B2CdIr2 (I4/mmm, #139)
functional: r2SCAN
total magnetic moment per formula unit: 0.00 μB

NbSe3V2 (Cmcm, #63)
functional: r²SCAN+rVV10
total magnetic moment per formula unit: 0.00 μB

Li2O6SnV2 (Pnma, #62)
functional: r²SCAN+U
total magnetic moment per formula unit: 0.00 μB

Al4CoCu5 (P3m1, #156)
functional: PBEsol
remark: another spin order may be lower
total magnetic moment per formula unit: 1.78 μB

IrO6Sm2 (I41/a, #88)
functional: r2SCAN
remark: 4f moments left out
total magnetic moment per formula unit: 0.00 μB

B4ScW (Immm, #71)
functional: r2SCAN
total magnetic moment per formula unit: 0.00 μB

CuLaN2Zr (P4/mmm, #123)
functional: r2SCAN
total magnetic moment per formula unit: 0.00 μB

AgCu2Pd2Y (Imm2, #44)
functional: r2SCAN
total magnetic moment per formula unit: 0.00 μB

AcCl6Cs2Cu (Fm-3m, #225)
functional: r²SCAN+rVV10
total magnetic moment per formula unit: 0.00 μB

Co3Ni3Ru2 (Pmmm, #47)
functional: HSE12s
remark: another spin order may be lower
total magnetic moment per formula unit: 12.87 μB

Mg3Fe2Ga7 (C2/c)
functional: PBE
total magnetic moment per formula unit: 0.00 μB

Co4Ga8Ir (P4/mmm, #123)
functional: r2SCAN
total magnetic moment per formula unit: 0.00 μB

Ba5O6Y (C2/m, #12)
functional: r²SCAN+rVV10
total magnetic moment per formula unit: 0.00 μB

half-Heusler BiCuMg
functional: r2SCAN
total magnetic moment per formula unit: 0.00 μB

Cl4Cs2Zn (P21/m, #11)
functional: r²SCAN+rVV10
total magnetic moment per formula unit: 0.00 μB

AgSb2Y (P4/nmm, #129)
functional: r2SCAN
total magnetic moment per formula unit: 0.00 μB

BaS3V (Cmc21, #36)
functional: HISS
remark: other calculations of this phase find no net moment
total magnetic moment per formula unit: 1.0 μB

CeHS (P63/mmc, #194)
functional: LDA
total magnetic moment per formula unit: 0.90 μB

Pb3S4Sn (Pm-3m, #221)
functional: r²SCAN+rVV10
total magnetic moment per formula unit: 0.00 μB

MnMo4 (R-3m, #166)
functional: PBEsol+SOC
remark: not the ground state
total magnetic moment per formula unit: 2.23 μB

Cd8GdHg22LiS32 (P1, #1)
functional: r²SCAN+rVV10
remark: the magnetic order is undecided
total magnetic moment per formula unit: 7.00 μB

Al2DySi2 (P-3m1, #164)
functional: PBEsol
remark: not the ground state
total magnetic moment per formula unit: 4.61 μB

MgO5Ru2 (Imm2, #44)
functional: r2SCAN
total magnetic moment per formula unit: 0.00 μB

Ag3Cs3P2 (R-3m, #166)
functional: r²SCAN+rVV10
total magnetic moment per formula unit: 0.00 μB